Calculated properties

Formula & Space group & Method & Unit cell volume [Å³] & Number of formula units Z \\
\hline
Ti3Fe & Immm & r2SCAN meta-GGA & 120.8 & 2 \\